Calculations on lithium hexafluoroniobate (#148) with r2SCAN yield an electric field gradient asymmetry η at the fluorine nucleus of 0.09.